Simulation summary

At the r²SCAN with HSE06 band edges level, the Zr₂Si/Si(110) contact, with Sb segregated at the interface (remark: this method failed its lab check) shows an electron barrier of 0.24 eV and a hole barrier of 0.88 eV.
According to r²SCAN+rVV10 with HSE06 band edges, Ti(0001) deposited on YF₃(001) (β-YF3 type) has an electron barrier of 3.28 eV.
According to r²SCAN+rVV10 with HSE06 band edges, ML MoSi₂N₄/Pt(110) (remark: this method failed a lab check: a barrier's change between two contacts, against spectra) has an electron barrier of 0.442 eV and a hole barrier of 1.935 eV.
At the r²SCAN+rVV10 with HSE06 band edges level, Pm-3m CoAl(110) on P-31m Li2ZrF6(10-10) (remark: this method failed a lab check: a barrier's change between two metals on one substrate) shows an electron barrier of 2.90 eV and a hole barrier of 6.08 eV.
At the r²SCAN with HSE06 band edges level, the V₃Ge/ZnO(101̄0) contact (remark: this method failed its lab check) shows an electron barrier of -0.13 eV and a hole barrier of 2.63 eV.
At the r²SCAN+rVV10 with HSE06 band edges level, a BaAg₅(101̄0)/BaMg₂P₂(101̄1) stack (remark: this method failed a lab check: a barrier's change between two metals on one substrate) shows an electron barrier of 0.69 eV and a hole barrier of 1.06 eV.
According to r²SCAN with HSE06 band edges, Sc on 3C-SiC(110) (remark: this method failed its lab check) has an electron barrier of 0.58 eV and a hole barrier of 1.64 eV.
According to r²SCAN+rVV10 with HSE06 band edges, a CoPt(001)/ZnGa₂O₄(100) stack (remark: this method failed a lab check: a barrier's change between two metals on one substrate) has an electron barrier of 0.831 eV and a hole barrier of 3.59 eV.
At the r²SCAN+rVV10 with HSE06 band edges level, an Ag(111)/CaAl₄O₇(100) stack, coincidence cell 2 (remark: this method failed a lab check: a barrier's change between two metals on one substrate) shows an electron barrier of 2.36 eV and a hole barrier of 3.52 eV.
At the r²SCAN+rVV10 with HSE06 band edges level, a Pd₂Si(0001)/Rb₂S₃(110) stack (remark: this method failed a lab check: a barrier's change between two metals on one substrate) shows an electron barrier of 1.18 eV and a hole barrier of 1.21 eV.
At the r²SCAN with HSE06 band edges level, the LuSi/α-Ga₂O₃(0001) contact (remark: this method failed its lab check) shows an electron barrier of 0.15 eV and a hole barrier of 4.47 eV.
At the r²SCAN with HSE06 band edges level, the Bi/BeTe(001) contact (remark: this method failed a lab check: a barrier's change between two contacts on one III–V crystal; this method failed a lab check: a barrier's change between two nitrides or other such compounds on Si or Ge) shows an electron barrier of 2.01 eV and a hole barrier of 0.40 eV.
According to r²SCAN+rVV10 with HSE06 band edges, a NiSi₂(111)/Rb₂SnCl₆(110) stack (remark: this method failed a lab check: a barrier's change between two metals on one substrate) has an electron barrier of 0.12 eV and a hole barrier of 3.65 eV.
According to r²SCAN with HSE06 band edges, the Mo₃Ge/GaAs(100) contact (remark: this method failed its lab check) has an electron barrier of 0.62 eV and a hole barrier of 0.61 eV.
At the r²SCAN with hybrid band edges level, amorphous Pr0.6Ti0.4O1.03N0.44 on GaN (remark: a learned potential made the glass; this method failed a lab check: barrier for electrons; 4f levels left out) shows an electron barrier of 0.984 eV.
According to r²SCAN+rVV10 with HSE06 band edges, a Gd₂BiO₂(001)/hexagonal MoS₂(0001) stack (remark: this method failed a lab check: a barrier's change between two metals on one substrate; 4f levels left out) has an electron barrier of 0.62 eV and a hole barrier of 0.82 eV.
According to r²SCAN+rVV10 with HSE06 band edges, Ag(001) on ZnTiO3(0001) (ilmenite structure) has an electron barrier of 1.80 eV.
At the HSE06 level, PtSi(001) contact to Si(001) with indium substituted for silicon at the interface (incorporated dose: 0.84x10^14 at/cm2) (remark: an idealized interface; the same calculation in r2SCAN failed its lab check) shows an electron barrier of 0.93 eV and a hole barrier of 0.22 eV.
At the r²SCAN+rVV10 with HSE06 band edges level, Ag(111) on BeAl2O4(100) (olivine structure) shows an electron barrier of 5.40 eV.
According to r²SCAN+rVV10 with HSE06 band edges, a Bi₂Ir₂O₇(100)/SiO₂(100) (I4̄2d) stack (remark: this method failed a lab check: a barrier's change between two metals on one substrate) has an electron barrier of 3.58 eV and a hole barrier of 4.25 eV.
At the r²SCAN+rVV10 with HSE06 band edges level, ML WSSe (Se side down)/Ag(111) (remark: this method failed a lab check: a barrier's change between two contacts, against spectra) shows an electron barrier of 0.72 eV and a hole barrier of 1.21 eV.
According to r²SCAN with HSE06 band edges, the In/AlGaSb₂(110) contact (remark: this method failed a lab check: a barrier's change between two contacts on one III–V crystal; this method failed a lab check: a barrier's change between two nitrides or other such compounds on Si or Ge) has an electron barrier of 0.62 eV and a hole barrier of 0.22 eV.
At the r²SCAN with hybrid band edges level, the a-La₀.₆Al₀.₄O₁.₅–4H-SiC interface (remark: a learned potential made the glass; this method failed a lab check: barrier for electrons) shows an electron barrier of 0.584 eV.
According to r²SCAN+rVV10 with HSE06 band edges, monolayer WS2 on IrO2(110) (remark: this method failed a lab check: a barrier's change between two contacts, against spectra) has an electron barrier of 1.52 eV and a hole barrier of 0.548 eV.